{"formula": "Fe3CoAl4", "sg": "I4/mmm", "xc": "DFT-r2SCAN", "largest atomic magnetic moment [μ_B]": 2.13, "saturation magnetic polarisation J_s [T]": 0.12, "spin polarization ratio at the Fermi energy (absolute value) [%]": 5}